Simulation summary

AgAuCl₄ (silver tetrachloroaurate) (space group C2/c); rVV10; unit cell volume (24 atoms): 587.3 Å³
GeHf₄Pb (space group I422); r2SCAN+SOC; unit-cell volume (Z = 2): 252.3 Å³
Sc2Mn2Ni3Ru (space group Fmmm); r2SCAN meta-GGA; volume of the conventional unit cell: 454.5 Å³; number of formula units Z: 4
La₂MoO₆ (space group I4̄2m); r2SCAN+rVV10; volume of the conventional unit cell: 295.0 Å³; number of formula units Z: 2